Compound	Space group	Functional	Unit-cell volume (Z = 4) [Å³]	Volume per atom [Å³]
CrFe4Cu	F-43m	PET-OMat-S (machine-learned potential)	289.4	12.06